| Formula | Space group | Theory | Volume of the conventional unit cell (hexagonal axes, Z = 18) [Å³] |
|---|---|---|---|
| TlBS2 | R-3m | r2SCAN+rVV10 | 1476 |